{"compound": "rubidium calcium magnesium hydride Rb₂CaMgH₆", "space_group": "P4/mmm", "method": "r2SCAN meta-GGA", "total magnetic moment [μB per formula unit]": 0.00}
{"compound": "Na-Cd compound NaCd₃", "space_group": "Fm3̄m", "method": "r2SCAN+rVV10", "total magnetic moment [μB per formula unit]": 0.00}
{"compound": "GdPd", "space_group": "Cmcm", "method": "vdW-DF-cx", "remark": "in its own antiferromagnetic order", "total magnetic moment [μB per formula unit]": 0.00}
{"compound": "copper nickel iron oxide Cu₂NiFeO₄", "space_group": "P2/m", "method": "r2SCAN meta-GGA", "remark": "the magnetic order is undecided", "total magnetic moment [μB per formula unit]": 0.00}
{"compound": "lithium manganese chromium oxide Li₂MnCrO₄", "space_group": "C2/c", "method": "r2SCAN+U", "total magnetic moment [μB per formula unit]": 0.00}
{"compound": "scandium silver phosphide Sc₄AgP", "space_group": "F4̄3m", "method": "r2SCAN meta-GGA", "total magnetic moment [μB per formula unit]": 1.13}
{"compound": "cerium thorium oxide CeTh₂O₆", "space_group": "P3̄m1", "method": "r2SCAN meta-GGA", "total magnetic moment [μB per formula unit]": 0.00}
{"compound": "Fe-Au compound FeAu₄", "space_group": "R3̄m", "method": "DFT-LDA", "remark": "another spin order may be lower", "total magnetic moment [μB per formula unit]": 2.93}
{"compound": "strontium manganese germanide SrMnGe", "space_group": "P4/nmm", "method": "r2SCAN meta-GGA", "total magnetic moment [μB per formula unit]": 0.00}
{"compound": "Lu₂SI₂", "space_group": "R3̄m", "method": "r2SCAN meta-GGA", "total magnetic moment [μB per formula unit]": 0.00}
{"compound": "L12 Fe3Pd", "space_group": "Pm-3m", "method": "HSE06 hybrid DFT", "total magnetic moment [μB per formula unit]": 9.52}
{"compound": "Ge₂TeO₆", "space_group": "P3̄1m", "method": "HSE06 hybrid DFT", "total magnetic moment [μB per formula unit]": 0.00}
{"compound": "Li₄Ni₃Ti₃Sb₂O₁₆", "space_group": "P1", "method": "r2SCAN+U", "remark": "the magnetic order is undecided", "total magnetic moment [μB per formula unit]": 2.00}
{"compound": "Hf-Ni-Cd compound HfNi₄Cd", "space_group": "F4̄3m", "method": "r2SCAN meta-GGA", "total magnetic moment [μB per formula unit]": 0.00}
{"compound": "Ta₂O₃Cl₄", "space_group": "Pnma", "method": "r2SCAN meta-GGA", "total magnetic moment [μB per formula unit]": 0.00}
{"compound": "potassium lithium titanium chloride K₂LiTiCl₆", "space_group": "P3̄m1", "method": "PBEsol0", "remark": "another spin order may be lower", "total magnetic moment [μB per formula unit]": 1.0}
{"compound": "MnPdAs", "space_group": "P-62m", "method": "r2SCAN+rVV10", "total magnetic moment [μB per formula unit]": 4.06}
{"compound": "sodium cobalt sulfide Na₃Co₂S₄", "space_group": "Cm", "method": "r2SCAN meta-GGA", "total magnetic moment [μB per formula unit]": 0.00}
{"compound": "lithium calcium osmium oxide LiCa₃OsO₆", "space_group": "R3̄c", "method": "RPBE", "remark": "in its own antiferromagnetic order", "total magnetic moment [μB per formula unit]": 0.00}
{"compound": "chalcopyrite LiAlTe₂", "method": "HSE06+D3", "total magnetic moment [μB per formula unit]": 0.00}
{"compound": "LiTaOCl₄", "space_group": "C2/m", "method": "r2SCAN+rVV10", "total magnetic moment [μB per formula unit]": 0.00}
{"compound": "La-Ni-Zn-Sn compound La₆NiZnSn", "space_group": "Immm", "method": "r2SCAN meta-GGA", "total magnetic moment [μB per formula unit]": 0.00}
{"compound": "SbOBr", "space_group": "Pcca", "method": "r2SCAN meta-GGA", "total magnetic moment [μB per formula unit]": 0.00}
{"compound": "lead vanadium oxide PbV₃O₈", "space_group": "Cmmm", "method": "DFT (PBEsol)", "remark": "another spin order may be lower", "total magnetic moment [μB per formula unit]": 2.22}
{"compound": "Mo3Sb", "space_group": "Pm-3n", "method": "r2SCAN meta-GGA", "total magnetic moment [μB per formula unit]": 0.00}
{"compound": "lanthanum silicide LaSi", "space_group": "Cmcm", "method": "r2SCAN meta-GGA", "total magnetic moment [μB per formula unit]": 0.00}
{"compound": "CsPrHgTe3", "space_group": "Cmcm", "method": "r2SCAN+rVV10", "remark": "4f moments left out", "total magnetic moment [μB per formula unit]": 0.00}
{"compound": "Ti-Ta-Fe-Rh compound TiTaFeRh", "space_group": "F4̄3m", "method": "DFT (PBEsol)", "remark": "another spin order may be lower", "total magnetic moment [μB per formula unit]": 1.24}
{"compound": "Mn-Co-Bi compound Mn₄CoBi₂", "space_group": "I4/mcm", "method": "DFT (PBE)", "total magnetic moment [μB per formula unit]": 15.38}
{"compound": "europium cobalt ruthenium phosphide Eu₂Co₃RuP₄", "space_group": "C222", "method": "r2SCAN meta-GGA", "total magnetic moment [μB per formula unit]": 15.14}
{"compound": "shandite Rh₃Sn₂S₂", "space_group": "R3̄m", "method": "r2SCAN+rVV10", "remark": "the magnetic order is undecided", "total magnetic moment [μB per formula unit]": 0.50}
{"compound": "thallium manganese chloride Tl₂MnCl₆", "space_group": "I4̄", "method": "r2SCAN+U", "total magnetic moment [μB per formula unit]": 0.00}